Computed values

Formula, Symmetry, Method, Cell volume [Å³], Number of atoms in the cell, Volume per atom [Å³]
ordered NbSe₀.₅S₁.₅, "Cm, #8", r2SCAN+D3(BJ)-ATM, 492.6, 24, 20.53